Na2SrP2S6·8H2O (C2/c) was studied in r2SCAN+rVV10, where its formation energy per atom equals -1.11 eV per atom.

Within a dielectric-dependent hybrid with spin–orbit coupling, a Sr0.5Pb0.5SnO3/LaInO3 heterostructure (substrate: LaInO3(001)) (remark: this method failed a lab check: barrier for electrons) is found to have a conduction band offset Ec(LaInO3) − Ec(Sr0.5Pb0.5SnO3) of 1.305 eV.